First-principles data

1. InAuZr₂ (P4/mmm): r2SCAN CIELAB lightness 73, color coordinate a* 1, CIE b* 1, chroma (C*_ab) 1